Compound & Space group & System & Theory & Remark & Result \\
\hline
Ag2In2TeSe3 & C2, #5 & - & r2SCAN+rVV10 & - & phonon contribution to the entropy (T = 50 K) 80.8 J/(mol K); phonon contribution to the entropy (T = 100 K) 168.0 J/(mol K); phonon contribution to the entropy (T = 200 K) 286.4 J/(mol K); phonon contribution to the entropy (T = 298 K) 362.4 J/(mol K); phonon contribution to the entropy (T = 600 K) 499.2 J/(mol K); phonon contribution to the entropy (T = 1000 K) 600.8 J/(mol K) \\
cubic magnesium dioxide (MgO2) & - & - & r2SCAN, harmonic & - & r2SCAN ratio of the top to the bottom of the first phonon gap (1 if gapless) 1.51; r2SCAN ZPE 79.0 meV per atom; phonon entropy at 298 K calculated with r2SCAN 41.7 J/(mol K); volumetric heat capacity at 298 K in the harmonic approximation (r2SCAN) 3.13 MJ/(m³·K) \\
Sc4ZrNi & P4/mmm & - & r2SCAN & - & convex hull distance ΔE_hull 70 meV per atom; cohesive energy Ec 4.52 eV atom⁻¹; electronic density of states at the Fermi level N(EF) 1.15 per eV per atom; Sommerfeld constant without mass enhancement 16.26 mJ/(mol K²); ρ_calc 4.20 g/cm³ \\
Mg2Ge2AsP3 & C2, #5 & - & PBEsol & - & isotropically averaged linear thermal expansion coefficient (TEC) at 300 K 3.150 ppm/°C; Grüneisen parameter at 300 K 0.377; molar heat capacity at constant pressure and 300 K 177.28 J/(mol K); entropy (298.15 K) 224.80 J/(mol K) \\
CaPtSi2 & Cmcm, #63 & - & r2SCAN & - & convex hull distance ΔE_hull 10 meV per atom; cohesive energy Ec 5.13 eV atom⁻¹; electronic density of states at the Fermi level N(EF) 0.37 per eV per atom; Sommerfeld constant without mass enhancement 3.44 mJ/(mol K²); ρ_calc 6.50 g/cm³; formation enthalpy with spin-orbit coupling -0.855 eV atom⁻¹ \\
Pt3Ni4 & R-3m, #166 & (11-20) surface, 4.0-Å-thick slab & PBEsol+DMFT & - & γ 82.67 mJ/(mol K²) \\
TaMoAs2 & Imm2, #44 & biaxial ε∥ = -1%, (100) plane & PBEsol+DMFT & - & γ 3.560 mJ/(mol K²) \\
Mg2Ni3Ga & P63/mmc, #194 & - & r2SCAN & - & convex hull distance ΔE_hull 0.0 meV per atom; cohesive energy Ec 3.69 eV atom⁻¹; electronic density of states at the Fermi level N(EF) 0.45 per eV per atom; Sommerfeld constant without mass enhancement 6.42 mJ/(mol K²); ρ_calc 6.04 g/cm³ \\
Co21Ga2B6 & Fm-3m, #225 & external pressure of 4 GPa & PBEsol+DMFT & - & γ 209.52 mJ/(mol K²) \\
amorphous TiCuSi alloy (atomic ratio Ti:Cu:Si = 53:15:32) & - & - & r2SCAN & a learned potential made the glass & density of states N(EF) 0.74 per eV per atom; bare Sommerfeld coefficient 2.0 ×10⁻⁴ k_B/K per atom \\
SrCaNiSi & R3m & - & r2SCAN+rVV10 & - & convex hull distance ΔE_hull 71 meV per atom; cohesive energy Ec 3.88 eV atom⁻¹; electronic density of states at the Fermi level N(EF) 0.76 per eV per atom; Sommerfeld constant without mass enhancement 7.16 mJ/(mol K²); ρ_calc 3.19 g/cm³ \\
Sc2CoIn & P4/mmm, #123 & biaxial ε∥ = -0.5%, (100) plane & PBEsol+DMFT & - & γ 13.012 mJ/(mol K²) \\